crystal & space group & functional & DOS-weighted average of E − E_VBM over occupied Cl 3p states [eV] \\
\hline
K3NpCl7 & Cm & r²SCAN+U & -1.34 \\